{"formula": "cubic CoHf2In", "sg": "Fm-3m", "xc": "r2SCAN", "volumetric mass density [g/cc]": 11.71, "decomposition energy ΔEd (compound minus competing phases) [meV atom⁻¹]": 171, "cohesive energy (E_coh) [eV atom⁻¹]": 5.13, "DOS(EF) [per eV per atom]": 0.11}
{"formula": "monoclinic CrLa2MgO6", "sg": "C2/m", "xc": "r²SCAN+U", "volumetric mass density [g/cc]": 6.34}
{"formula": "monoclinic HfS3 (hafnium trisulphide)", "sg": "P2_1/m", "experimental value": "density = 5.7 g/cm³", "xc": "r²SCAN+D4", "volumetric mass density [g/cc]": 5.52, "decomposition energy ΔEd (compound minus competing phases) [meV atom⁻¹]": -32}
{"formula": "triclinic O4SbY", "sg": "P-1", "xc": "r2SCAN", "volumetric mass density [g/cc]": 6.08, "decomposition energy ΔEd (compound minus competing phases) [meV atom⁻¹]": -62, "cohesive energy (E_coh) [eV atom⁻¹]": 5.63}
{"formula": "orthorhombic Au4Mg3Pd2Zn3", "sg": "Imm2", "xc": "PBEsol", "volumetric mass density [g/cc]": 11.27, "mean nearest-neighbour distance [Å]": 2.689, "lattice parameter along the a axis [Å]": 4.452, "b-axis lattice constant [Å]": 13.40, "c-axis lattice parameter [Å]": 6.274, "average distance from Pd to its 12 nearest neighbors [Å]": 2.854}
{"formula": "hexagonal Ho5Pt3", "sg": "P6_3/mcm", "xc": "r2SCAN", "volumetric mass density [g/cc]": 12.7}
{"formula": "BeGeN2", "sg": "I-42d", "xc": "r2SCAN", "volumetric mass density [g/cc]": 4.95, "decomposition energy ΔEd (compound minus competing phases) [meV atom⁻¹]": -158, "cohesive energy (E_coh) [eV atom⁻¹]": 5.07}
{"formula": "monoclinic Cd5Li2O5", "sg": "C2/m", "xc": "r2SCAN", "volumetric mass density [g/cc]": 6.79, "decomposition energy ΔEd (compound minus competing phases) [meV atom⁻¹]": 48, "cohesive energy (E_coh) [eV atom⁻¹]": 3.18, "DOS(EF) [per eV per atom]": 0.04}
{"formula": "orthorhombic IrLaSn2", "sg": "Cmcm", "xc": "r2SCAN", "volumetric mass density [g/cc]": 9.411, "mean nearest-neighbour distance [Å]": 2.806, "lattice parameter along the a axis [Å]": 4.570, "b-axis lattice constant [Å]": 18.98, "c-axis lattice parameter [Å]": 4.627, "average distance from the Sn site to its first coordination shell [Å]": 2.704}
{"formula": "orthorhombic AlC4NSi4", "sg": "Pmc2_1", "xc": "r2SCAN", "volumetric mass density [g/cc]": 3.23, "decomposition energy ΔEd (compound minus competing phases) [meV atom⁻¹]": 17, "cohesive energy (E_coh) [eV atom⁻¹]": 6.30}
{"formula": "orthorhombic Co3NbP2", "sg": "Amm2", "xc": "r²SCAN+rVV10", "volumetric mass density [g/cc]": 7.89, "decomposition energy ΔEd (compound minus competing phases) [meV atom⁻¹]": -7, "cohesive energy (E_coh) [eV atom⁻¹]": 5.51, "DOS(EF) [per eV per atom]": 0.32}
{"formula": "Al3NbO7", "sg": "Cmcm", "xc": "r2SCAN", "volumetric mass density [g/cc]": 3.479, "mean nearest-neighbour distance [Å]": 1.791, "lattice parameter along the a axis [Å]": 13.19, "b-axis lattice constant [Å]": 5.646, "c-axis lattice parameter [Å]": 7.327, "average distance from the Al site to its first coordination shell [Å]": 2.281}
{"formula": "hexagonal Ga2HgS2", "sg": "P-6m2", "xc": "r²SCAN+rVV10", "volumetric mass density [g/cc]": 5.69, "decomposition energy ΔEd (compound minus competing phases) [meV atom⁻¹]": 38, "cohesive energy (E_coh) [eV atom⁻¹]": 3.17}
{"formula": "trigonal F36Na11RbRh6", "sg": "P3", "xc": "r2SCAN", "volumetric mass density [g/cc]": 3.82, "decomposition energy ΔEd (compound minus competing phases) [meV atom⁻¹]": 34, "cohesive energy (E_coh) [eV atom⁻¹]": 3.77}
{"formula": "hexagonal LaPd6Sb4", "sg": "P-6m2", "xc": "r2SCAN", "volumetric mass density [g/cc]": 9.62, "decomposition energy ΔEd (compound minus competing phases) [meV atom⁻¹]": 49, "cohesive energy (E_coh) [eV atom⁻¹]": 4.15, "DOS(EF) [per eV per atom]": 0.35}
{"formula": "tetragonal BiIn2P", "sg": "I-42d", "xc": "HSE06", "volumetric mass density [g/cc]": 6.22, "decomposition energy ΔEd (compound minus competing phases) [meV atom⁻¹]": 45}